First-principles data

compound, space group, system, theory, result
AuCrS2, R-3m, -, r2SCAN, G 32.4 GPa; modulus of elasticity 86.5 GPa; ν 0.34; crystal density 6.74 g/cm^3; bulk modulus B 75.9 GPa; A^U 2.8
Ca4AsNSe, I4mm, -, r²SCAN + spin-orbit coupling, "thermopower S (undoped, a direction, 600 K) -360 μV/K; thermopower S (undoped, a direction, 900 K) -252 μV/K; intrinsic Seebeck coefficient along the c axis at 600 K 9 μV/K; intrinsic Seebeck coefficient along the c axis at 900 K -17 μV/K"
strontium trisulfide, Aea2, electron carriers, r²SCAN + spin-orbit coupling, 300 K Seebeck coefficient when doped to 1e+18 carriers per cubic centimeter -570 μV/K; 300 K Seebeck coefficient when doped to 1e+19 carriers per cubic centimeter -375 μV/K; 300 K Seebeck coefficient when doped to 1e+20 carriers per cubic centimeter -198 μV/K; 300 K Seebeck coefficient when doped to 1e+21 carriers per cubic centimeter -68 μV/K
NbNiSe2, P2_1/c, -, r²SCAN+rVV10, absolute value of eQV_zz/h at the niobium nucleus 62.7 MHz; frequency of the uppermost Nb NQR line 10.3 MHz